First-principles data

When dinickel silicide (001) (Pnma) on a HZO(001) (P2$_1$) [ferroelectric hafnia (100)] substrate, fit 4 is calculated with r2SCAN+rVV10 with HSE06 band edges (remark: this method failed a lab check: a barrier's change between two metals on one substrate), the electron barrier is 1.12 eV and the hole barrier is 4.60 eV.